Calculated properties

At the DFT-r2SCAN level, Ni4Al (I4/m) shows a Curie transition temperature of 198 K, a mean-field ordering temperature of 256 K, a Curie–Weiss temperature of 256 K and a bandwidth of spin-wave excitations of 567 meV.

At the DFT-r2SCAN level, TiV2Rh (F-43m) shows a Curie transition temperature of 725 K, a mean-field ordering temperature of 962 K, a Curie–Weiss temperature of -374 K and a bandwidth of spin-wave excitations of 506 meV.

According to DFT-r2SCAN, TiCrFeAl (F$\bar{4}$3m) has a Curie transition temperature of 1350 K, a mean-field ordering temperature of 1640 K, a Curie–Weiss temperature of 1640 K, a bandwidth of spin-wave excitations of 375 meV, a spin stiffness D of 955 meV Å² and an A$_{exch}$ of 22 pJ/m.

According to DFT-r2SCAN, SrRhF$_6$ (R$\bar{3}$) has a Curie transition temperature of 1.6 K, a mean-field ordering temperature of 2.0 K, a Curie–Weiss temperature of 2.0 K, a bandwidth of spin-wave excitations of 1.9 meV, a spin stiffness D of 5.1 meV Å² and an A$_{exch}$ of 0.02 pJ/m.

At the DFT-r2SCAN level, Ra2LaIrO6 (Fm-3m) shows a Curie transition temperature of 261 K, a mean-field ordering temperature of 332 K, a Curie–Weiss temperature of 332 K and a bandwidth of spin-wave excitations of 118 meV.

At the DFT-r2SCAN level, Rb$_2$LiZnF$_6$ (R$\bar{3}$m) shows a Curie transition temperature of 54 K, a mean-field ordering temperature of 72 K, a Curie–Weiss temperature of 70 K and a bandwidth of spin-wave excitations of 67 meV.

At the DFT-r2SCAN level, NbVFe$_2$ (P4/mmm) shows a Curie transition temperature of 1120 K, a mean-field ordering temperature of 1590 K, a Curie–Weiss temperature of -1690 K and a bandwidth of spin-wave excitations of 740 meV.